Simulation summary

At the r²SCAN+rVV10 with HSE06 band edges level, Ni on Zn's site in Zn2TeSe in I-42d shows a zero-phonon line for hole capture in charge state -1 of 1.42 eV, a relaxation energy for hole capture in charge state -1 of 0.16 eV, an average phonon energy for hole capture in charge state -1 of 20 meV, a lower-bound estimate of the Huang–Rhys parameter S for hole trapping in charge state -1 of 8.2, a classical energy barrier for hole capture by multiphonon emission at charge -1 of 2.44 eV and an emission peak energy for radiative hole capture in charge state -1 of 1.26 eV. According to Boltzmann equation in r²SCAN, Zn2HgSb3 in P2_1/c, No. 14 (remark: without scattering by electrons) has an anisotropy factor κ_lat(max)/κ_lat(min) at T = 300 K from the BTE with the r2SCAN meta-GGA of 1.99, a smallest principal value of the lattice thermal conductivity tensor at 300 K from the Boltzmann transport equation with r²SCAN of 0.52 W/m-K and a κ_l,avg (300 K, phonon BTE, r2SCAN) of 0.73 W/m-K. At the MACE-MPA-0 (machine-learned potential) level, BiIn2AgNi3 in Cm, No. 8 (remark: without LO-TO splitting) shows a highest optical phonon frequency at Γ of 197 1/cm. According to r²SCAN+rVV10, amorphous In82Si18 oxide (remark: a learned potential made the glass) has an optical relative permittivity ε_opt of 4.01 and a static permittivity ε_s of 14.5. At the HSE06+SOC level, holes in the valence band of copper silver sulfide (AgCuS) in Cmcm, No. 63 shows a (S²σ/τ)_max at T = 300 K of 9.0 ×10¹⁰ W/(m K² s), a (S²σ/τ)_max at T = 600 K of 28 ×10¹⁰ W/(m K² s) and a (S²σ/τ)_max at T = 900 K of 51 ×10¹⁰ W/(m K² s). At the PBEsol+SOC level, A15 wolfram shows a superconducting T_c for a Coulomb pseudopotential of 0.10 of 0.00 K and a superconducting T_c for a Coulomb pseudopotential of 0.16 of 0.00 K. At the r²SCAN level, Ag5Au6Ge in Immm, No. 71 shows an a of 4.139 Å, a b lattice parameter of 8.167 Å, a c lattice constant of 12.38 Å, a density of 14.23 g/cc, an average nearest-neighbour interatomic distance of 2.881 Å and a shortest interatomic contact of 2.874 Å. According to r²SCAN+U, GaNiAg2F7 in Imma, No. 74 has a first-neighbor distance r(Ga–F) of 1.88 Å, a first-neighbor distance r(Ni–F) of 1.98 Å and a first-neighbor distance r(Ag–F) of 2.37 Å. At the r²SCAN with HSE06 band edges level, Ho_i in Ho3TbS6 in P2_1/m, No. 11 (in the growth environment that most promotes this defect) (remark: further charges may be stable) shows a ΔE_f(q = +3) with the Fermi energy at the VBM of -3.31 eV. At the PET-OMAD-S+D3(BJ) (machine-learned potential) level, carbon bisulfide (CS2) in Cmce, No. 64 (under 1 GPa) (remark: doubtful: it relaxed to a cell whose proportions differ from the given one's by over 8%) shows a lowest zone-centre optic mode frequency (negative when imaginary) of 52.07 1/cm. According to r²SCAN with HSE06 band edges, Te_Bi in BiPdDy in F-43m, No. 216 (remark: 4f levels left out) has a trap level E_t − E_v (+/0) of 0.24 eV and a trap depth E_c − E_t (+/0) of 0.00 eV. According to r²SCAN+rVV10 shifted to the HSE06 gap, AuK5O2Te in P4/mmm, No. 123 has an ordinary refractive index at 589 nm of 1.83 and an index of refraction for c-polarized light (589 nm) of 1.99.